DFT results

[r²SCAN + spin-orbit coupling] Sr2CoTiO6 [Fm-3m]: orbital moments (spins along [0 1 −1], Co) = 0.067 μB, orbital moments (spins along [0 1 −1], O) = 0.002 μB, orbital moments (spins along [011], Co) = 0.014 μB, orbital moments (spins along [011], O) = 0.001 μB